Computed values

When La3Cu2O7 (space group I4/mmm) (on the lattice of La3Pd2O7) is calculated with PBEsol+DMFT, the Sommerfeld coefficient is 10.81 mJ/(mol K²).

As measured, Ag (Fm-3m) has a linear thermal expansion coefficient of 20 10⁻⁶/K (273 to 373 K), a linear thermal expansion coefficient of 19.2 10⁻⁶/K (298 K), a linear thermal expansion coefficient of 19.3 10⁻⁶/K (273 to 373 K) and a heat capacity of 25.3 J/(mol K) (bulk). As measured, Ag (fcc, Fm-3m) has a Grüneisen parameter of 2.4 (298 K, from expansion, compressibility and heat capacity). When hcp metallic silver (Ag) is calculated with PBEsol, the lowest zone-center optical phonon frequency (negative if imaginary) is 72.94 1/cm, the α_V/3 (300 K) is 17.10 ppm/K, the basal-plane linear expansion coefficient α_⊥ at 300 K is 17.74 ppm/K, the CTE ∥ c at 300 K is 15.84 ppm/K, the Grüneisen γ(300 K) is 2.468 and the C_p at 300 K is 25.39 J/(mol K).

When CaPd2Pt3 (space group P6/mmm) is calculated with r²SCAN, the hull distance is 11 meV atom⁻¹, the crystal binding energy relative to isolated atoms is 5.10 eV per atom, the total density of states (TDOS) at E_F is 0.58 per eV per atom, the unrenormalised electronic heat capacity coefficient is 8.16 mJ/(mol K²), the mass per unit volume is 12.89 g/cm³ and the formation enthalpy with spin-orbit coupling is -0.535 eV per atom.

When BaPr2Cu2 (space group Cmmm) (element: Ba) is calculated with PBEsol, harmonic, at constant volume, the harmonic C_v(298 K) from PBEsol is 122.5 J/(mol K).

We ran r2SCAN+rVV10 on ReOF2 (space group C2/m) and found that its hull distance is 61 meV atom⁻¹, its crystal binding energy relative to isolated atoms is 5.15 eV per atom, its total density of states (TDOS) at E_F is 0.16 per eV per atom, its unrenormalised electronic heat capacity coefficient is 1.48 mJ/(mol K²), its mass per unit volume is 7.33 g/cm³ and its formation enthalpy with spin-orbit coupling is -1.983 eV per atom.

When NiSi2P3 (space group Imm2) (uniaxially strained by +3% along [001]) is calculated with PBEsol+DMFT, the Sommerfeld coefficient is 3.642 mJ/(mol K²).

When ordered Mg0.5Cd0.5Te (space group P-4m2) is calculated with r2SCAN+rVV10, the molar heat capacity at constant volume at 50 K is 22.6 J/(mol K), the molar heat capacity at constant volume at 100 K is 36.4 J/(mol K), the molar heat capacity at constant volume at 200 K is 45.4 J/(mol K), the molar heat capacity at constant volume at 298 K is 47.8 J/(mol K), the molar heat capacity at constant volume at 600 K is 49.4 J/(mol K) and the molar heat capacity at constant volume at 1000 K is 49.6 J/(mol K).

When Y2Pt4In3Sn (space group P-4m2) is calculated with r²SCAN, the hull distance is 176 meV atom⁻¹, the crystal binding energy relative to isolated atoms is 4.93 eV per atom, the total density of states (TDOS) at E_F is 0.33 per eV per atom, the unrenormalised electronic heat capacity coefficient is 7.7 mJ/(mol K²), the mass per unit volume is 11.03 g/cm³ and the formation enthalpy with spin-orbit coupling is -0.769 eV per atom.

When amorphous C82H18 at 2.378 g/cm³ is calculated with r2SCAN+rVV10 (remark: a learned potential made the glass), the S_vib(300 K) is 0.551 k_B per atom and the vibrational zero-point energy is 194 meV atom⁻¹.

We ran a learned potential, harmonic, on a structure that the potential relaxed and DFT didn't on NaSi6N4 (space group Cc) and found that its upper-to-lower edge frequency ratio of the lowest phonon band gap (machine-learning potential, 1 if no gap) is 1.09, its zero-point vibrational energy (ZPVE) from a machine-learning interatomic potential is 91.8 meV atom⁻¹ and its harmonic lattice entropy at 298 K from ML force field phonons is 145 J/(mol K).

We ran r²SCAN on Y2Pt3Ge (space group R-3m) and found that its hull distance is 107 meV atom⁻¹, its crystal binding energy relative to isolated atoms is 5.98 eV per atom, its total density of states (TDOS) at E_F is 0.33 per eV per atom, its unrenormalised electronic heat capacity coefficient is 4.74 mJ/(mol K²), its mass per unit volume is 12.53 g/cm³ and its formation enthalpy with spin-orbit coupling is -1.102 eV per atom.

When amorphous Ta62Cu38 is calculated with r²SCAN (remark: a learned potential made the glass; some cells are partly ordered), the total density of states (TDOS) at E_F is 0.71 per eV per atom and the unrenormalised electronic heat capacity coefficient is 2.0 ×10⁻⁴ k_B/K per atom.